Computed values

monoclinic Zn(OH)₂·H₂O (Pc, no. 7); r²SCAN; net moment: 0.0 μB per atom
monoclinic BaGeCl₄ (P2₁, no. 4); vdW-DF-cx; net moment: 0.0 μB per atom
cubic Co₂NiSi (F4̄3m, no. 216); r²SCAN; net moment: 0.9 μB per atom
Co2FeCl7 (P1); r2SCAN+U; net moment: 0.0 μB per atom
tetragonal RbSb₄F₁₃ (I4̄, no. 82); r²SCAN; net moment: 0.0 μB per atom
monoclinic Pt₂CrO₆ (Pm, no. 6); r2SCAN+U; net moment: 0.2 μB per atom
tetragonal BaLa₂ZnS₅ (I4/mcm, no. 140); r²SCAN; net moment: 0.0 μB per atom
tetragonal Bi₂TeO₄Br₂ (I4/mmm, no. 139); r2SCAN+rVV10; net moment: 0.0 μB per atom
orthorhombic TaIr (Pmma, no. 51); r²SCAN; net moment: 0.0 μB per atom
monoclinic NaSbF₄ (sodium tetrafluoroantimonate) (P2/c, no. 13); r²SCAN; net moment: 0.0 μB per atom
NaTaCl6 (P312); r2SCAN+rVV10; net moment: 0.0 μB per atom
NbPSe (Immm); r2SCAN+rVV10; net moment: 0.0 μB per atom
Li15Cu8Sn6 (Fm-3m); r²SCAN; net moment: 0.0 μB per atom
triclinic GeSbH₄Cl₃ (P1, no. 1); r2SCAN+D4; net moment: 0.0 μB per atom
orthorhombic Cs₂ZnNi₃S₄ (C222, no. 21); GGA-PBEsol (remark: the magnetic order is undecided); net moment: 0.0 μB per atom
hexagonal ScRh₆P₄ (P6̄, no. 174); r²SCAN; net moment: 0.0 μB per atom
tetragonal ScHf₂Ti₅N₈ (I4/mmm, no. 139); GGA-PBEsol; net moment: 0.0 μB per atom
tetragonal LiCuSe (I4/mmm, no. 139); r2SCANh; net moment: 0.0 μB per atom
hexagonal U₂Zr₃Sn₄ (P6₃/mcm, no. 193); r²SCAN; net moment: 0.0 μB per atom
Mn3Co2Si3 (P63/mcm); r²SCAN; net moment: 1.3 μB per atom
orthorhombic Y₂(SO₄)₃ (yttrium sulfate) (Pbcn, no. 60); r²SCAN; net moment: 0.0 μB per atom
triclinic Ni₂FeCl₇ (P1, no. 1); r2SCAN+rVV10 (remark: the magnetic order is undecided); net moment: 0.1 μB per atom
trigonal MgNiSe₂ (P3̄m1, no. 164); r²SCAN; net moment: 0.0 μB per atom
orthorhombic NaAuSb (Pnma, no. 62); PBE0; net moment: 0.0 μB per atom
monoclinic CsHP₂O₆ (C2, no. 5); r²SCAN; net moment: 0.0 μB per atom
triclinic CaMn₂OsO₆ (P1, no. 1); r²SCAN; net moment: 0.6 μB per atom
trigonal Ga₃HfN₄ (P3m1, no. 156); r²SCAN; net moment: 0.0 μB per atom
monoclinic sodium manganese dioxide; r2SCAN+U; net moment: 0.0 μB per atom
Sr2AlSbO6 (Fm-3m); GGA-PBE; net moment: 0.0 μB per atom
TiNbV4 (F-43m); GGA-PBE; net moment: 0.0 μB per atom
orthorhombic Mg(IO₃)(IO₄) (Pmn2₁, no. 31); r²SCAN; net moment: 0.0 μB per atom
orthorhombic SbF₃ (antimony trifluoride) (Ama2, no. 40); r²SCAN; net moment: 0.0 μB per atom